First-principles data

Nd₂GeO₅ [P2₁/c]
functional: r2SCAN
O 2p orbital occupancy per atom: 4.9
band center ε_2p − E_VBM of occupied O states: -1.74 eV

Ra2MnZn2As2O2 [I4/mmm]
functional: r2SCAN
Mn 3d orbital occupancy per atom: 5.2
manganese 3d band centre (filled states only, Fermi level at zero): -4.15 eV
Zn 3d orbital occupancy per atom: 10
zinc 3d band centre (filled states only, Fermi level at zero): -8.18 eV
As 4s orbital occupancy per atom: 1.8
arsenic 4s band centre (filled states only, Fermi level at zero): -11.62 eV

Dy4MgRh [F-43m]
functional: r2SCAN
Dy 5d orbital occupancy per atom: 2.2
dysprosium 5d band centre (filled states only, Fermi level at zero): -1.45 eV
Rh 4d orbital occupancy per atom: 8.4
rhodium 4d band centre (filled states only, Fermi level at zero): -2.78 eV

YSc2HfAs4 [P2/m]
functional: r2SCAN
As 4p orbital occupancy per atom: 4.0
arsenic 4p band centre (filled states only, Fermi level at zero): -3.34 eV

La5NiIn2 [Pbam]
functional: r2SCAN
In 5s orbital occupancy per atom: 1.2
indium 5s band centre (filled states only, Fermi level at zero): -5.18 eV
In 5p orbital occupancy per atom: 2.2
indium 5p band centre (filled states only, Fermi level at zero): -1.07 eV

Mg2Pd2Au [Cmc21]
functional: r2SCAN
Pd 4d orbital occupancy per atom: 9.6
palladium 4d band centre (filled states only, Fermi level at zero): -2.83 eV
Au 5d orbital occupancy per atom: 9.8
gold 5d band centre (filled states only, Fermi level at zero): -4.98 eV

Sr₂Ir₂Zn₃Ga [Cm]
functional: r2SCAN
Ga 4p orbital occupancy per atom: 2.6
gallium 4p band centre (filled states only, Fermi level at zero): -2.96 eV

ZrCuSi [I4/mmm]
functional: r2SCAN
Zr 4d orbital occupancy per atom: 3.3
zirconium 4d band centre (filled states only, Fermi level at zero): -2.05 eV
Cu 3d orbital occupancy per atom: 9.7
copper 3d band centre (filled states only, Fermi level at zero): -3.55 eV
Si 3p orbital occupancy per atom: 3.1
silicon 3p band centre (filled states only, Fermi level at zero): -3.22 eV